Computed values

Fr2MoOF5 (I4mm); r2SCAN+U; conduction-band density-of-states effective mass: 7.1 m_0; electron effective density of states (Nc) at room temperature: 4.7e+20 cm⁻³; ΔE to next CB (same spin): 0.00 eV; energy of the opposite-spin conduction band minimum above the CBM: 0.59 eV; valence-band hole effective mass: 50 m_0; effective hole mass for density of states calculations: 18 m_0
YSnGe (Cmcm); r2SCAN+rVV10; bulk modulus B0: 73 GPa
Mg₂GaPN₄ (Pmn2₁), Al_Mg; HSE06 hybrid DFT; charge-state transition level (-1/+1) referenced to the VBM: 3.74 eV; charge-state transition level (-1/+1) under the CBM: 0.31 eV
calcium molybdenum oxide (Ca₂Mo₃O₈) (P6₃mc); r2SCAN+U; Pugh ratio (K/G): 3.30; longitudinal elastic wave velocity (vl): 6.10 km/s; transverse sound velocity: 2.84 km/s; mean sound speed: 3.19 km/s; θD: 397 K; amorphous limit of the lattice thermal conductivity: 1.1 W/m·K
chalcopyrite magnesium germanium arsenide, conduction-band electrons; HSE06+SOC; thermoelectric power (TEP) at 600 K with doping of 1e+18 per cubic centimetre: -356 μV/K; thermoelectric power (TEP) at 600 K with doping of 1e+19 per cubic centimetre: -208 μV/K; thermoelectric power (TEP) at 600 K with doping of 1e+20 per cubic centimetre: -178 μV/K; thermoelectric power (TEP) at 600 K with doping of 1e+21 per cubic centimetre: -101 μV/K
Ba3Rh2HfO9 (P-3m1); r2SCAN meta-GGA (remark: metallic, and in good metals electrons carry most of the heat); Pugh ratio (K/G): 2.05; longitudinal elastic wave velocity (vl): 6.05 km/s; transverse sound velocity: 3.29 km/s; mean sound speed: 3.67 km/s; θD: 460 K; amorphous limit of the lattice thermal conductivity: 1.2 W/m·K
Hg3BrF (Imm2); HSE06 hybrid DFT; theoretical Eg: 1.46 eV
Y2HfS5 (Pnma); r2SCAN meta-GGA; Y phonon band center: 140 cm-1; Hf phonon band center: 120 cm-1; S phonon band center: 250 cm-1
barium hexafluororhodate(IV) (BaRhF₆) (R3̄m); r2SCAN meta-GGA; hull distance: 0.0 meV atom⁻¹; cohesion energy: 4.35 eV atom⁻¹; calculated density: 5.06 g/cm³
ZnSnAs₂(101) [I4̄2d] on top of Li₂O(111) [Fm3̄m]; r2SCAN+rVV10; work per unit area to separate the interface into two free surfaces: 0.34 J m-2; d_min (film–substrate): 1.97 Å; interface dipole: 1.51 eV
ZnHfO3 (Pnma); r2SCAN meta-GGA; frequency of the lowest Γ-point optical mode (negative values denote imaginary frequencies): -39.76 cm-1; one-third of the trace of the high-frequency dielectric tensor: 4.596; n_avg (long-wavelength limit, mean over directions): 2.144
silver cadmium zinc sulfide (Ag₂₂Cd₁₄Zn₈S₉) (Amm2); r2SCAN+rVV10; calculated density: 7.99 g/cm³; E_compound − E_competing phases: 49 meV atom⁻¹; cohesion energy: 2.76 eV atom⁻¹; DOS(EF): 0.17 per eV per atom
NiGeO₃(201) surface (Pmma), O termination above O and O; r2SCAN+U; sphere-integrated magnetisation of the outermost nickel atoms: 1.69 μB
PbSe(100) [Fm3̄m] on a HfO₂(111) [Fm3̄m] substrate; r2SCAN+rVV10 with HSE06 band edges; band offset VBM(PbSe) − VBM(HfO₂): 2.78 eV
sodium calcium manganese oxide (NaCaMnO₄) (Cmcm); r2SCAN+SOC; orbital moment per Mn atom (M ∥ a): -0.021 μB; m_orb(Mn) for M ∥ b: -0.024 μB
strontium calcium tin sulfide (Sr₃Ca₃SnS₈) (R3̄m), -1.5% uniaxial deformation along [112̄0]; r2SCAN meta-GGA; frequency of the lowest Γ-point optical mode (negative values denote imaginary frequencies): 72.06 cm-1; one-third of the trace of the high-frequency dielectric tensor: 4.528; n_avg (long-wavelength limit, mean over directions): 2.128
ZrNbGe₂Sb₂ (P4mm), neutral v_Zr, supercell size: 24 atoms, reference: pure elements; HSE06 hybrid DFT (remark: doubtful: it includes the strain energy of another functional's geometry); E_form: 4.26 eV
nickel tin antimonide (Ni₁₂Sn₃Sb) (P4/mmm); r2SCAN meta-GGA; nearest-neighbour Ni–Ni distance: 2.60 Å; minimum nickel–antimony bond distance d_min: 2.60 Å; minimum nickel–tin bond distance d_min: 2.60 Å
yttrium gold oxide (Y₄Au₂O) (P2₁/m); r2SCAN meta-GGA; μ_0M_s: 0.016 T
KNa2VO4 (I-42m), at 5 GPa; LDA+U; mean atomic volume: 12.9 Å³/atom
zircon lutetium orthovanadate, vanadium-on-Lu antisite defect, at the allowed chemical potentials that minimize its formation energy; r2SCAN with HSE06 band edges; defect formation energy ΔHD,q (q = +2, EF = EV): -2.44 eV; defect formation energy ΔHD,q (q = +1, EF = EV): -0.99 eV; defect formation energy ΔHD,q (q = 0, EF = EV): 1.21 eV; defect formation energy ΔHD,q (q = -1, EF = EV): 5.06 eV
P-4m2 AlGaAs2(100) [zincblende (110)] on I-42d AgInS2(110); r2SCAN+rVV10; reversible work per unit area to separate the interface into two free surfaces: 1.63 J m-2; closest approach of atoms across the junction: 2.27 Å; interface dipole: -0.14 eV
cesium lead copper chloride (Cs₂PbCu₂Cl₆) (C2/m); r2SCAN+rVV10; mean Bader atomic volume of cesium: 39.4 Å3; mean Bader atomic volume of lead: 23.8 Å3; mean Bader atomic volume of copper: 15.1 Å3; mean Bader atomic volume of chlorine: 32.4 Å3
VRuRhAl (F-43m); r2SCAN meta-GGA; unscreened plasma energy of the conduction electrons: 1.94 eV; position of the lowest plasmon resonance: 18.42 eV; absorptance averaged over the solar spectrum in the opaque limit: 44 %; light transmittance τv of a 10 nm layer: 14 %; average imaginary part of the interband relative permittivity (800–2500 nm): 28